Calculated properties

Compound; Space group; Functional; Remark; Result
Sr4TeSe3; R3m; r2SCAN+rVV10; -; total magnetic moment 0.00 μB/formula unit
CoAl; P63/mmc; GGA-PBEsol; another spin order may be lower; magnetic moment 0.56 μB/formula unit
alpha-TiCl3; R-3; rev-vdW-DF2; -; total magnetic moment per formula unit 1.0 μB
EuMg(CO3)2; Pmc21; r²SCAN; the magnetic order is undecided; net magnetisation per formula unit 7.0 μB
Ti2MoHg intermetallic; Fm-3m; r2SCAN+rVV10; -; net moment per formula unit 0.00 μB
MgVF6; Cm; r²SCAN; another spin order may be lower; magnetic moment 1.00 μB/formula unit
YB3C3; Cmme; r²SCAN; -; M_tot 0.00 μB per formula unit
Th2IrCd intermetallic; Fm-3m; r²SCAN; -; magnetic moment per formula unit 0.00 μB